Simulation summary

HSE06 gives Hf2CSe [R3m] a unit cell volume (hexagonal axes, Z = 3) of 189.1 Å³.
r2SCAN+rVV10 gives tetragonal yttrium indium telluride (YInTe4) [I4/mcm] a unit cell volume of 782.9 Å³ and a number of formula units Z of 4.
r2SCAN predicts that B19 TiPd has a unit cell volume (Z = 2) of 61.97 Å³.
r2SCAN+rVV10 gives orthorhombic SnGeTe2 [Pmc2_1] a volume of the conventional unit cell (8 atoms) of 242.1 Å³.
PET-MAD-S 1.6 (machine-learned potential) gives orthorhombic Cd5SSe2Te2 [Imm2] a volume of the unit cell of 490.0 Å³, a number of atoms in the cell of 20 and a volume per atom of 24.50 Å³.
r2SCAN+U gives monoclinic zinc iron fluoride (ZnFeF4) [P2/c] a conventional cell volume of 141.1 Å³ and a number of formula units Z of 2.
PBEsol gives orthorhombic Hf-Zn compound Hf3Zn [Pmm2] a volume of the conventional unit cell (4 atoms) of 78.54 Å³.
r2SCAN+rVV10 predicts that triclinic Ra(AsF6)2 [P1] has a cell volume V (15 atoms) of 220.1 Å³ and a volume per atom of 14.67 Å³.
r2SCAN predicts that monoclinic SnPbSSe [Cm] has a conventional cell volume of 440.5 Å³ and a number of atoms in the cell of 16.
PBEsol predicts that monoclinic Ta-W-Ru-Ag compound TaWRu4Ag2 [C2/m] has a cell volume V of 234.8 Å³, a number of atoms in the cell of 16 and a volume per atom of 14.68 Å³.
HSEsol predicts that monoclinic Ti-Ag-Al compound TiAgAl5 [Cm] has a conventional cell volume of 227.6 Å³ and a number of atoms in the cell of 14.
r2SCAN predicts that monoclinic tantalum tin oxide (Ta2SnO6) [C2/m] has a cell volume V of 260.7 Å³ and a number of formula units Z of 2.
HSE06 gives orthorhombic barium copper sulfide (Ba2CuS3) [Immm] a unit cell volume (12 atoms) of 322.3 Å³.
PBEsol gives tetragonal Th2NSbO [I-4m2] a cell volume V (10 atoms) of 204.9 Å³ and a volume per atom of 20.49 Å³.
PBEsol gives monoclinic Ge2CSi3N8 [Pm] a unit cell volume of 145.8 Å³ and a number of formula units Z of 1.
r2SCAN gives monoclinic yttrium oxide (Y2O3) [P2_1/m] a cell volume V (Z = 6) of 419.7 Å³.